With r2SCAN meta-GGA, we obtain for LaRh (space group No. 63) a ħω_p,a of 2.9 eV, a ħω_p,b of 2.4 eV and a ħω_p,c of 3.6 eV.
Calculations on NbNiB (space group No. 63) with r2SCAN meta-GGA yield a Drude plasma energy of 3.4 eV, a square root of the mean-square Fermi velocity of 0.35 ×10⁶ m/s, a DOS at EF summed over both spin channels of 0.40 per eV per atom, a λe-ph of 0.30, a transport e-ph coupling strength (λtr) of 0.31 and a λtr-weighted median phonon energy of 22 meV.
Calculations on NbMoNi6 (space group No. 25) with r2SCAN meta-GGA yield a Drude plasma energy of 3.2 eV, a square root of the mean-square Fermi velocity of 0.26 ×10⁶ m/s, a DOS at EF summed over both spin channels of 0.65 per eV per atom, a λe-ph of 0.26, a transport e-ph coupling strength (λtr) of 0.26 and a λtr-weighted median phonon energy of 23 meV.
Calculations on ScAu4 (space group I4/m) with PBEsol + SOC yield a Drude plasma energy of 4.4 eV, a square root of the mean-square Fermi velocity of 0.67 ×10⁶ m/s, an electron–phonon coupling-weighted log-average phonon energy ħω_log of 11 meV, a λ-weighted rms phonon frequency √⟨ω²⟩ of 15 meV, a product λ⟨ω²⟩ of electron-phonon coupling strength and mean-square phonon energy of 40 meV² and a phonon energy ħω where cumulative λ(ω) reaches λ/2 of 9.9 meV.
With r2SCAN meta-GGA, we obtain for TiTaC2 (space group P4/mmm) a Drude plasma energy of 6.4 eV, a square root of the mean-square Fermi velocity of 0.78 ×10⁶ m/s, a DOS at EF summed over both spin channels of 0.28 per eV per atom, a λe-ph of 0.52, a transport e-ph coupling strength (λtr) of 0.67 and a λtr-weighted median phonon energy of 31 meV.
Calculations on YScPt2Ga2 (space group P-3m1) with PBEsol + SOC yield a Drude plasma energy of 4.7 eV, a square root of the mean-square Fermi velocity of 0.58 ×10⁶ m/s, an electron–phonon coupling-weighted log-average phonon energy ħω_log of 7.3 meV, a λ-weighted rms phonon frequency √⟨ω²⟩ of 12 meV, a product λ⟨ω²⟩ of electron-phonon coupling strength and mean-square phonon energy of 92 meV² and a phonon energy ħω where cumulative λ(ω) reaches λ/2 of 7.9 meV.
With PBEsol + SOC, we obtain for ThCu2Si2 (space group No. 139) a Drude plasma energy of 3.6 eV, a square root of the mean-square Fermi velocity of 0.55 ×10⁶ m/s, an electron–phonon coupling-weighted log-average phonon energy ħω_log of 16 meV, a λ-weighted rms phonon frequency √⟨ω²⟩ of 24 meV, a product λ⟨ω²⟩ of electron-phonon coupling strength and mean-square phonon energy of 140 meV² and a phonon energy ħω where cumulative λ(ω) reaches λ/2 of 13 meV.
With r2SCAN meta-GGA, we obtain for SmPdTl (space group No. 189) a ħω_p,a of 2.8 eV and a ħω_p,c of 4.5 eV.
With r2SCAN meta-GGA, we obtain for Zr2Mo2C3 (space group C2/m) a Drude plasma energy of 4.0 eV, a square root of the mean-square Fermi velocity of 0.44 ×10⁶ m/s, an electron–phonon coupling-weighted log-average phonon energy ħω_log of 28 meV, a λ-weighted rms phonon frequency √⟨ω²⟩ of 41 meV, a product λ⟨ω²⟩ of electron-phonon coupling strength and mean-square phonon energy of 830 meV² and a phonon energy ħω where cumulative λ(ω) reaches λ/2 of 24 meV.
With r2SCAN meta-GGA, we obtain for Sc5Ru4Pd (space group P4/mmm) a Drude plasma energy of 5.5 eV, a square root of the mean-square Fermi velocity of 0.60 ×10⁶ m/s, a DOS at EF summed over both spin channels of 0.54 per eV per atom, a λe-ph of 0.23, a transport e-ph coupling strength (λtr) of 0.22 and a λtr-weighted median phonon energy of 18 meV.
With PBEsol + SOC, we obtain for ordered YSb0.2P0.8 (space group No. 166) a Drude plasma energy of 2.5 eV, a square root of the mean-square Fermi velocity of 0.57 ×10⁶ m/s, a DOS at EF summed over both spin channels of 0.17 per eV per atom, a λe-ph of 0.17, a transport e-ph coupling strength (λtr) of 0.19 and a λtr-weighted median phonon energy of 18 meV.
With r2SCAN meta-GGA, we obtain for Y3Cu4Ge4 (space group No. 71) a ħω_p,a of 3.9 eV, a ħω_p,b of 3.0 eV and a ħω_p,c of 2.5 eV.
Calculations on ScB4 (space group No. 127) with r2SCAN meta-GGA yield a ħω_p,a of 2.8 eV and a ħω_p,c of 4.2 eV.
Calculations on CaCuIn2 (space group Cmcm) with r2SCAN meta-GGA yield a ħω_p,a of 5.0 eV, a ħω_p,b of 4.3 eV and a ħω_p,c of 4.2 eV.
Calculations on YRh4Ge2 (space group No. 62) with DFT (PBEsol) yield a ħω_p,a of 1.4 eV, a ħω_p,b of 2.7 eV and a ħω_p,c of 1.6 eV.
With r2SCAN meta-GGA, we obtain for Sr2Pd4Ga3Al (space group No. 115) a Drude plasma energy of 4.9 eV, a square root of the mean-square Fermi velocity of 0.61 ×10⁶ m/s, an electron–phonon coupling-weighted log-average phonon energy ħω_log of 7.8 meV, a λ-weighted rms phonon frequency √⟨ω²⟩ of 12 meV, a product λ⟨ω²⟩ of electron-phonon coupling strength and mean-square phonon energy of 90 meV² and a phonon energy ħω where cumulative λ(ω) reaches λ/2 of 7.6 meV.